DFT results

compound, symmetry, theory, ΔE to next VB (same spin) [eV]
AcPuO4(OH)2, P-1, r²SCAN, 0.00